First-principles data

| crystal | symmetry | functional | result |
|---|---|---|---|
| Sr$_4$Cu$_2$O$_7$ | P2$_1$/c | r2SCAN+rVV10 | unit cell volume (26 atoms) 354.9 Å³ |
| BaPdPb$_3$ | I4mm | GGA-PBEsol | unit cell volume (10 atoms) 291.2 Å³ |